Computed values

monoclinic InSeS (space group Cm) / r2SCAN+D3(BJ) / cell volume V: 293.1 Å³ / number of atoms in the cell: 12 / volume per atom: 24.42 Å³
rhombohedral BeCu2Sr (space group R-3m) / r2SCAN / volume of the conventional unit cell (hexagonal axes, Z = 3): 225.1 Å³ / volume per atom: 18.76 Å³